First-principles data

| Compound | Symmetry | System | Functional | Calculated bandgap [eV] | measured |
|---|---|---|---|---|---|
| zincblende AlAs | - | uniaxial [110] strain of -3% | AM05 | 1.14 | unstrained AlAs (zinc blende, F-43m): band gap 2.2 eV (300 K) |
| Na2PtS2 | C2/m | - | DD-r²SCANH with spin-orbit coupling | 2.46 | - |
| theta-TaN | - | uniaxial strain ∥ [0001]: +4.5%, transverse dimensions constant | r²SCAN+SOC | 0.00 | unstrained TaN (ε, hexagonal B35): band gap 0 eV (a metal, no gap) |
| NaLi2Sb | Fm-3m | - | WC | 0.72 | - |
| BaCoN | P63/mmc | - | HSE06 | 2.04 | - |
| Cd3BeS4 | I-42m | - | DD-RSH-CAM with spin-orbit coupling | 3.23 | - |
| U4TiC3 | R-3m | - | r²SCAN | 0.00 | - |
| Cs4Mo3Re2O18 | C2/c | - | r²SCAN | 3.87 | - |